Calculated properties

Within rev-vdW-DF2, NbWSe$_4$ (P$\bar{3}$m1) is found to have a unit cell volume of 255.2 Å³, a number of atoms in the cell of 12 and a volume per atom of 21.27 Å³.